{"compound": "Ti3GeC2", "space_group": "P6_3/mmc", "method": "PBEsol", "total spin moment [μB/formula unit]": 0.00}
{"compound": "η-Fe5Si3", "method": "PBEsol", "remark": "other calculations of this phase find no net moment", "total spin moment [μB/formula unit]": 7.76}
{"compound": "Pb9(ClO4)2F16", "space_group": "R-3", "method": "r2SCAN+rVV10", "total spin moment [μB/formula unit]": 0.00}
{"compound": "Ti6NiPt5", "space_group": "C2/m", "method": "r2SCAN", "total spin moment [μB/formula unit]": 0.00}